First-principles data

V5Si3 (P63/mcm)
functional: r2SCAN meta-GGA
Bader volume averaged over V sites: 10.8 Å^3
Bader volume averaged over Si sites: 16.9 Å^3

Sr2MnIr3Ge4 (P-4m2)
functional: r2SCAN meta-GGA
Bader volume averaged over Sr sites: 17.2 Å^3
Bader volume averaged over Mn sites: 13.9 Å^3
Bader volume averaged over Ir sites: 24.5 Å^3
Bader volume averaged over Ge sites: 17.3 Å^3

Zn2GaSn (I-42d)
functional: r2SCAN meta-GGA
Bader volume averaged over Zn sites: 17.5 Å^3
Bader volume averaged over Ga sites: 19.2 Å^3
Bader volume averaged over Sn sites: 26.8 Å^3

HfRu2RhB (P4/mmm)
functional: r2SCAN meta-GGA
Bader volume averaged over Hf sites: 12.7 Å^3
Bader volume averaged over Ru sites: 16.5 Å^3
Bader volume averaged over Rh sites: 16.5 Å^3
Bader volume averaged over B sites: 6.1 Å^3